First-principles data

Gd3WO6(BO3) in P63 by r2SCAN (remark: the magnetic order is undecided) -> magnetization M 0.50 μB per atom
Mn2Au8Ga in C2/m by r2SCAN -> magnetization M 0.00 μB per atom
GaCoF6 in R-3, under uniaxial strain of +0.75% in the [0001] direction by v2-sregTM -> magnetization M 0.50 μB per atom
Li7Cu6O12 in P-1 by r2SCAN -> magnetization M 0.04 μB per atom
CoSbSe in P2/m by r2SCAN -> magnetization M 0.07 μB per atom
V3CrRh6 in P21/m by r2SCAN -> magnetization M 0.00 μB per atom
CeRuSiH in P4/nmm by r2SCAN -> magnetization M 0.00 μB per atom
MoN2 in R3m by r2SCAN -> magnetization M 0.00 μB per atom